Computed values

* largely disordered AlY on amorphous Al2O3 with 7 O/nm² between them: r2SCAN with HSE06 band edges (remark: a learned potential made the glass; doubtful) hole barrier height 5.209 eV
* amorphous Al₂Si₂O₇/GaN stack: r2SCAN with hybrid band edges (remark: a learned potential made the glass) hole barrier height 1.683 eV
* crystalline Ta₃MoN₄ in contact with amorphous HfO₂, with 2 interfacial O atoms per nm²: r2SCAN with HSE06 band edges (remark: a learned potential made the glass; doubtful) hole barrier height 3.88 eV
* largely disordered Zr₃Ni in contact with amorphous HfO₂, with 7 interfacial O atoms per nm²: r2SCAN with HSE06 band edges (remark: a learned potential made the glass; doubtful) hole barrier height 4.572 eV
* rock-salt MgO(100) with a hexagonal Sr(0001) overlayer: r2SCAN+rVV10 with HSE06 band edges (remark: this method failed a lab check: a barrier's change between two metals on one substrate) hole barrier height 4.69 eV
* crystalline W3HfN4 on amorphous Al2O3: r2SCAN with HSE06 band edges (remark: a learned potential made the glass; doubtful) hole barrier height 3.875 eV
* SrW in contact with amorphous ZrO₂: r2SCAN with HSE06 band edges (remark: a learned potential made the glass; doubtful) hole barrier height 4.345 eV
* Ag3Sn on amorphous ZrO2: r2SCAN with HSE06 band edges (remark: a learned potential made the glass; doubtful) hole barrier height 3.73 eV
* largely disordered BeTa in contact with amorphous Al₂O₃, with 7 interfacial O atoms per nm²: r2SCAN with HSE06 band edges (remark: a learned potential made the glass; doubtful) hole barrier height 4.614 eV
* CoMn in contact with amorphous Al₂O₃: r2SCAN with HSE06 band edges (remark: a learned potential made the glass; doubtful) hole barrier height 3.85 eV
* crystalline HfTiN₂ in contact with amorphous Al₂O₃, with 7 interfacial O atoms per nm²: r2SCAN with HSE06 band edges (remark: a learned potential made the glass; doubtful) hole barrier height 3.136 eV
* Sn₃Ti in contact with amorphous ZrO₂: r2SCAN with HSE06 band edges (remark: a learned potential made the glass; doubtful) hole barrier height 3.833 eV
* amorphous Si₀.₉Al₀.₁O₀.₇₈N₀.₇₈/4H-SiC stack: r2SCAN with hybrid band edges (remark: a learned potential made the glass) hole barrier height 0.808 eV
* crystalline Ni₃Pt in contact with amorphous ZrO₂, with 7 interfacial O atoms per nm²: r2SCAN with HSE06 band edges (remark: a learned potential made the glass; doubtful) hole barrier height 2.11 eV
* Mo3Pb on amorphous HfO2: r2SCAN with HSE06 band edges (remark: a learned potential made the glass; doubtful) hole barrier height 3.618 eV
* crystalline WYC₂ in contact with amorphous Al₂O₃: r2SCAN with HSE06 band edges (remark: a learned potential made the glass; doubtful) hole barrier height 4.646 eV